Simulation summary

| Compound | Space group | Theory | Result | measured |
|---|---|---|---|---|
| matlockite lead fluorochloride | - | r2SCAN shifted to the HSE06 gap + SOC | RI (long-wavelength limit) 2.11; ε_inf 4.43; refractive index at a wavelength of 589 nm 2.18; birefringence Δn at long wavelengths 0.115; 589 nm birefringence 0.134; V-number 22 | refractive index = 2.1 (matlockite, at 589 nm) |
| Ni3AgBa2F12 | C2/m | r2SCAN+U shifted to the HSE06 gap | RI (long-wavelength limit) 1.63; ε_inf 2.67; refractive index at a wavelength of 589 nm 1.56; birefringence Δn at long wavelengths 0.152; 589 nm birefringence 0.223; threshold energy for direct absorption of 1 per micrometer 1.95 eV | - |
| KBN2H6 | P21 | r2SCAN+rVV10 shifted to the HSE06 gap | RI (long-wavelength limit) 1.62; ε_inf 2.61; refractive index at a wavelength of 589 nm 1.63; birefringence Δn at long wavelengths 0.034; 589 nm birefringence 0.037; V-number 50 | - |
| TiTeSe4 | P2/m | r2SCAN+rVV10 shifted to the HSE06 gap | RI (long-wavelength limit) 4.59; ε_inf 21.0; refractive index at a wavelength of 589 nm 2.91; birefringence Δn at long wavelengths 2.072; 589 nm birefringence 1.378; threshold energy for direct absorption of 1 per micrometer 0.78 eV | - |
| orthorhombic lithium ditellurite | - | r2SCAN shifted to the HSE06 gap | RI (long-wavelength limit) 1.92; ε_inf 3.70; refractive index at a wavelength of 589 nm 1.98; birefringence Δn at long wavelengths 0.184; 589 nm birefringence 0.209; V-number 25 | - |
| ordered Cs0.8Rb0.2Cl | I4/mmm | r2SCAN+rVV10 shifted to the HSE06 gap | RI (long-wavelength limit) 1.57; ε_inf 2.47; refractive index at a wavelength of 589 nm 1.59; birefringence Δn at long wavelengths 0.000; 589 nm birefringence 0.000; V-number 49 | - |
| URb2OS3 | Immm | r2SCAN shifted to the HSE06 gap + SOC | RI (long-wavelength limit) 2.39; ε_inf 5.69; refractive index at a wavelength of 589 nm 2.57; birefringence Δn at long wavelengths 0.476; 589 nm birefringence 0.722; threshold energy for direct absorption of 1 per micrometer 1.43 eV | - |
| SnZn3Na2P4 | Cm | r2SCAN shifted to the HSE06 gap | RI (long-wavelength limit) 2.96; ε_inf 8.78; refractive index at a wavelength of 589 nm 3.29; birefringence Δn at long wavelengths 0.258; 589 nm birefringence 0.262; threshold energy for direct absorption of 1 per micrometer 1.76 eV | - |